According to DFT-r2SCAN, BeGa2Se4 in I-4 has a magnetic moment of 0.00 μB per formula unit.
At the r2SCAN+U level, ReV₂O₆ in P4₂/mnm shows a magnetic moment of 5.00 μB per formula unit.
According to r2SCAN+rVV10, GaRbGe₄Se₁₀ in Pc has a magnetic moment of 0.00 μB per formula unit.
According to DFT-r2SCAN, CrBeLuO₄ in Pnma has a magnetic moment of 0.00 μB per formula unit.
At the r2SCAN+U level, K2V3O8 in P4bm (remark: the magnetic order is undecided) shows a total spin moment of 1.00 μB/formula unit.
At the r2SCAN+rVV10 level, AuCs₃O in P6₃/mmc shows a total spin moment of 0.00 μB per formula unit.
At the r2SCAN0 level, Ba₃Si₆O₁₂N₂ in P-3 shows a magnetic moment of 0.00 μB per formula unit.
According to DFT-r2SCAN, Ga₃Ni₁₂Mo in P4/mmm has a total magnetic moment of 1.24 μB/formula unit.
At the DFT-r2SCAN level, Pd₂LaLi in Pmmn shows a total magnetic moment per formula unit of 0.00 μB.
At the DFT-r2SCAN level, CuNi₂Mo in P4/mmm shows a net moment of 0.00 μB/formula unit.
According to r2SCAN+D4, MoTeS in Pmma has a net magnetic moment of 0.00 μB/formula unit.
According to DFT-HSE06, L21 GaTiNi₂ has a total spin moment of 0.7 μB per formula unit.
At the optB88-vdW level, PtMn₄TaC₂ in Immm (remark: another spin order may be lower) shows a net moment of 1.45 μB/formula unit.
At the r2SCAN+rVV10 level, Sm₂BaTe₄ in Pnma (remark: 4f moments left out) shows a total spin moment of 0.00 μB/formula unit.
At the DFT-r2SCAN level, MoPd5 in Cmmm shows a total spin moment per formula unit of 0.00 μB.
According to DFT-r2SCAN, AcTe in P6₃/mmc has a magnetic moment of 0.00 μB per formula unit.
At the DFT-r2SCAN level, NiSbAs in Cc shows a total spin moment of 0.00 μB per formula unit.
According to DFT-PBEsol, CuRhZr₄ in I422 has a net moment per formula unit of 0.00 μB.
At the DFT-r2SCAN level, CrB-type YSi in Cmcm shows a magnetic moment of 0.00 μB/formula unit.
According to DFT-r2SCAN, ScMo3Fe8 in P3m1 has a total spin moment of 18.88 μB/formula unit.
At the DFT-r2SCAN level, TbPt2Al in P63/mmc (remark: 4f moments left out) shows a net magnetic moment of 0.00 μB per formula unit.
According to revTPSS, CoNi in Pm-3m has a net moment m per formula unit of 2.37 Bohr magnetons.
According to HSEsol, CdMg₃Se₄ in I-42m has a total magnetic moment per formula unit of 0.00 μB.
At the DFT-r2SCAN level, InRh₂Th in P6₃/mmc shows a net magnetic moment of 0.00 μB per formula unit.